Calculated properties

Formula, Space group, Theory, Remark, Bulk over shear modulus, Longitudinal sound speed [km/s], Transverse sound speed [km/s], Mean sound speed [km/s], Debye temperature [K], Minimum lattice thermal conductivity [W/(m K)]
SrScPuO6, P-31c, r²SCAN, -, 2.31, 4.89, 2.56, 2.87, 345, 0.91
Cu3TaTeSe3, R3m, r²SCAN, -, 1.53, 3.29, 1.95, 2.16, 224, 0.49
Ba2IrZn, R3m, r2SCAN+rVV10, "metallic, and in good metals electrons carry most of the heat", 3.50, 2.22, 1.01, 1.14, 103, 0.22
Gd3Ru4Si12, Cmce, r²SCAN, "metallic, and in good metals electrons carry most of the heat", 1.49, 6.66, 3.96, 4.39, 517, 1.3
Sr2Ag3Ga, Pmm2, r²SCAN, "metallic, and in good metals electrons carry most of the heat", 2.80, 3.21, 1.58, 1.77, 177, 0.40
ScMgRhPd, F-43m, r²SCAN, "metallic, and in good metals electrons carry most of the heat", 4.62, 4.77, 1.95, 2.21, 261, 0.76
IrBiP, P21/c, r²SCAN, -, 1.61, 4.66, 2.71, 3.01, 331, 0.76
SrMnCuAs2, I-4m2, r²SCAN, "metallic, and in good metals electrons carry most of the heat", 2.30, 4.05, 2.13, 2.38, 258, 0.62
ZnRhF7, Imma, r²SCAN, -, 1.37, 3.26, 1.98, 2.19, 267, 0.67
Sr3AlO, Pm-3m, r2SCAN+rVV10, "metallic, and in good metals electrons carry most of the heat", 1.46, 4.79, 2.87, 3.17, 314, 0.65
C2H3F2NO, P21/c, r2SCAN+rVV10, -, 1.67, 4.16, 2.40, 2.66, 383, 1.2
Zr4SnC3, P63/mmc, r²SCAN, "metallic, and in good metals electrons carry most of the heat", 1.43, 6.89, 4.15, 4.59, 547, 1.4